Task: estimate the DFT-HSE06 result for hexagonal CdLaKF₆ in P6̄, #174.
Answer: unit-cell volume 128.8 Å³ and number of atoms in the cell 9

Q: What does DFT-r2SCAN give for orthorhombic Sn₂Pd₅ in Ibam, #72?
A: The unit-cell volume is 469.6 Å³, the number of formula units Z is 4 and the volume per atom is 16.77 Å³.